Simulation summary

According to r2SCAN meta-GGA, cubic ordered Mg0.25Cd0.75O in P-43m, no. 215 (remark: signs depend on the cell's orientation) has a d14 coefficient of 23.1 pC/N.
At the r2SCAN meta-GGA level, tetragonal Hf2Pd2GaSb in I-42d, no. 122 (remark: signs depend on the cell's orientation) shows a d14 coefficient of -4.6 pC/N and a d36 coefficient of -4.0 pC/N.
According to r2SCAN meta-GGA, cubic ordered Cd0.25Zn0.75Se in P-43m, no. 215 (remark: signs depend on the cell's orientation) has a d14 coefficient of 1.7 pC/N.
According to r2SCAN+rVV10 and r2SCAN, orthorhombic Cd2ZnTe2Se in Cmc21, no. 36 (remark: signs depend on the cell's orientation) has a d15 coefficient of 5.5 pC/N, a d24 coefficient of 5.6 pC/N, a d31 coefficient of 1.7 pC/N, a d32 coefficient of 1.9 pC/N and a d33 coefficient of -3.3 pC/N.
At the r2SCAN meta-GGA level, Sr2NbWN5 in Cmc21 (remark: signs depend on the cell's orientation) shows a d15 coefficient of 2.6 pC/N, a d24 coefficient of 2.7 pC/N, a d31 coefficient of -3.7 pC/N, a d32 coefficient of 2.7 pC/N and a d33 coefficient of 1.6 pC/N.
According to r2SCAN and HSE06, triclinic BaAgPdF6 in P1, no. 1 (remark: signs depend on the cell's orientation) has a d21 coefficient of 0.7 pC/N, a d22 coefficient of -3.4 pC/N, a d23 coefficient of 2.9 pC/N, a d24 coefficient of 6.8 pC/N, a d25 coefficient of 0.5 pC/N and a d26 coefficient of 1.0 pC/N.
According to r2SCAN meta-GGA, orthorhombic strontium orthogermanate (Sr2GeO4) in Pna21, no. 33 (remark: signs depend on the cell's orientation) has a d15 coefficient of -5.6 pC/N, a d24 coefficient of 2.2 pC/N, a d31 coefficient of 0.1 pC/N, a d32 coefficient of 0.2 pC/N and a d33 coefficient of -0.7 pC/N.
According to r2SCAN meta-GGA, rhombohedral AgIn2SbO6 in R3, no. 146 (remark: signs depend on the cell's orientation) has a d11 coefficient of -2.3 pC/N, a d14 coefficient of 4.1 pC/N, a d15 coefficient of 4.1 pC/N, a d22 coefficient of 0.5 pC/N, a d31 coefficient of 0.7 pC/N and a d33 coefficient of -3.7 pC/N.
At the r2SCAN meta-GGA level, C40 chromium disilicide in P6222, no. 180 (remark: signs depend on the cell's orientation) shows a d14 coefficient of -1.6 pC/N.
According to r2SCAN meta-GGA, Nb2RuPdSn2 in I-42d (remark: signs depend on the cell's orientation) has a d14 coefficient of 13.5 pC/N and a d36 coefficient of 15.5 pC/N.
At the r2SCAN meta-GGA level, monoclinic Zn2Ge2As3P in C2, no. 5 (remark: signs depend on the cell's orientation) shows a d14 coefficient of -1.9 pC/N, a d16 coefficient of 1.8 pC/N, a d21 coefficient of 0.7 pC/N, a d22 coefficient of 0.0 pC/N, a d23 coefficient of -0.2 pC/N and a d25 coefficient of -1.4 pC/N.
According to r2SCAN+rVV10 and r2SCAN, tetragonal Sr4BiNTe in I4mm, no. 107 (remark: signs depend on the cell's orientation) has a d15 coefficient of 9.7 pC/N, a d31 coefficient of -10.7 pC/N and a d33 coefficient of 22.9 pC/N.